TaNb2W13 in Amm2, orthorhombic by r²SCAN → average distance from Nb to its 8 nearest neighbors 2.780 Å
ordered Ta0.5Nb1.5Ru3 in Amm2, orthorhombic by r²SCAN → average distance from Nb to its 8 nearest neighbors 2.687 Å